{"compound": "BaSiTe3", "space_group": "C2/m", "method": "DFT-PBEsol", "remark": "doubtful: two programs disagree under PBEsol", "CBM effective mass [m_0]": 0.89}
{"compound": "BaSrHf2O6", "space_group": "Fm-3m", "method": "DFT-r2SCAN", "CBM effective mass [m_0]": 0.49}
{"compound": "TlSbF6 (thallium hexafluoroantimonate)", "space_group": "R-3", "method": "r2SCAN+SOC", "CBM effective mass [m_0]": 0.93}
{"compound": "CeHCl2", "space_group": "P63/mmc", "method": "r2SCAN+rVV10", "CBM effective mass [m_0]": 26.00}
{"compound": "Tl2ThSnS4", "space_group": "P2/m", "method": "HISS+SOC", "CBM effective mass [m_0]": 0.31}
{"compound": "CB4Cl6O", "space_group": "R3m", "system": "shear strain of +1.5% between the [0001] and [11-20] directions", "method": "rev-vdW-DF2", "remark": "doubtful: the result may have an error that comes from the set-up or the analysis", "CBM effective mass [m_0]": 2.35}
{"compound": "MgMnCl6", "space_group": "P312", "method": "mTASK", "CBM effective mass [m_0]": 1.41}
{"compound": "M'-LuTaO4", "space_group": "P2/c", "system": "-1.5% biaxial strain in the (010) plane", "method": "DFT-PBEsol", "CBM effective mass [m_0]": 1.76}
{"compound": "Pm2Cl3", "space_group": "C2/m", "method": "r2SCAN+rVV10", "CBM effective mass [m_0]": 1.60}
{"compound": "BaFe2(SeO3)4", "space_group": "P2/c", "method": "r2SCAN+U", "CBM effective mass [m_0]": 35.00}
{"compound": "MgCdV2O7", "space_group": "C2", "method": "DFT-PBEsol", "CBM effective mass [m_0]": 2.31}
{"compound": "K2S5", "space_group": "P212121", "method": "r2SCAN+rVV10", "CBM effective mass [m_0]": 1.60}
{"compound": "anti-K2NiF4-type Sr4Sb2O", "method": "r2SCAN+rVV10", "CBM effective mass [m_0]": 0.26}
{"compound": "Hg3SiSe2F6", "space_group": "P-3m1", "method": "r2SCAN+rVV10", "CBM effective mass [m_0]": 0.71}
{"compound": "YbCN2", "space_group": "Pnma", "method": "DFT-r2SCAN", "CBM effective mass [m_0]": 0.66}
{"compound": "CaSb2F12", "space_group": "P-1", "method": "r2SCAN+rVV10", "CBM effective mass [m_0]": 0.88}